Reported measurements

composition	Sommerfeld coefficient (experimental) [mJ/(mol K²)]
CeNi5 (P6/mmm, CaCu5 type)	40
TiRh	4.9
CeCu2.02Si2 (low-temperature C/T, heavy-fermion state)	1100
Sn (normal state)	1.7
CeCu4Al (C/T below 1 K)	2000
La (P63/mmc, dhcp)	10
Nb0.982O0.018	6.9
Pt0.565Ni0.435 (polycrystal, annealed to order, partially ordered)	12
Ag (1 to 4 K)	0.66
NbB	1.6
PuCoGa5 (tetragonal)	95
YNi3.5Al1.5 (polycrystal, under 2% second phase)	14